Hf₄PdC₃ (P6₃/mmc, hexagonal) (temperature: 300, grain: 20) was studied in r2SCAN+rVV10, where its share of the heat-carrying phonons' scattering that is by four-phonon collisions at 300 K by the Boltzmann equation in r2SCAN equals 5.5 % and its free path beyond which half of the heat is carried at 300 K by the Boltzmann equation in r2SCAN equals 22.0 nm.
MnHfSi₂Se₆ (R3, rhombohedral) (temperature: 300) was studied in r2SCAN+rVV10, where its share of the heat-carrying phonons' scattering that is by four-phonon collisions at 300 K by the Boltzmann equation in r2SCAN equals 5.1 % and its free path beyond which half of the heat is carried at 300 K by the Boltzmann equation in r2SCAN equals 58.0 nm.
Within r2SCAN meta-GGA, CuHgInTe3 (C2221) (temperature: 300) is found to have a share of the heat-carrying phonons' scattering that is by four-phonon collisions at 300 K by the Boltzmann equation in r2SCAN of 27.5 % and a free path beyond which half of the heat is carried at 300 K by the Boltzmann equation in r2SCAN of 36.1 nm.